| formula | symmetry | system | method | result |
|---|---|---|---|---|
| CaEuBr4 | No. 10 | - | r2SCAN+rVV10 | volume 33.7 A^3/atom |
| Y3SiC | No. 221 | - | GGA-PBEsol | volume 21.4 A^3/atom |
| Sr2HoIrO6 | No. 12 | - | r²SCAN | nearest-neighbour Ir–O distance 1.95 Å; nearest-neighbour Ho–O distance 2.19 Å; nearest-neighbour Sr–O distance 2.54 Å |
| ErI3 | No. 12 | - | r2SCAN+rVV10 | hole density-of-states effective mass 2.1 mₑ; 300 K effective density of valence-band states NV 7.7e+19 per cm³; energy separation between the two highest valence bands 0.00 eV |
| InRuF6 | No. 148 | - | r²SCAN | nearest-neighbour Ru–F distance 2.00 Å; nearest-neighbour In–F distance 2.08 Å |
| Rb3LiCe2O6 | No. 12 | - | r2SCAN shifted to the HSE06 gap | long-wavelength index of refraction 1.88; ε∞ 3.52; real refractive index (589 nm) 1.92; birefringence Δn at long wavelengths 0.098; birefringence (λ = 589 nm) 0.112; Abbe number (νd) 27 |
| Ba10Gd2Y3Cu15O35 | No. 10 | - | r²SCAN | ρ_calc 6.67 g/cc; formation energy with respect to competing phases 9 meV atom⁻¹; cohesion energy 5.10 eV per atom; density of states at the Fermi level 0.16 per eV per atom |
| BaMn2N2 | No. 143 | - | r²SCAN | formation enthalpy -0.64 eV per atom |
| tetragonal LaCuOS(001)/cubic ZnTe(100) | - | - | r2SCAN+rVV10 | work of separation 1.00 J m⁻²; d_min (film–substrate) 2.31 Å; interfacial dipole -0.373 eV |
| MnFe2CrO6 | No. 1 | - | r2SCAN+U | theoretical minimum direct energy gap 0.78 eV |
| Pt2PdB | No. 74 | - | GGA-PBEsol | θD^el 248.1 K |
| Sr6Y2Ga4O15 | C2 | Eu on Y's site | r2SCAN with HSE06 band edges | no-phonon line energy for hole trapping by the defect in charge state -1 4.10 eV; relaxation energy for hole capture in charge state -1 0.84 eV; ⟨ħω⟩ (h⁺ capture, initial q = -1) 63 meV; emission maximum assuming radiative hole capture by a center of charge -1 3.26 eV |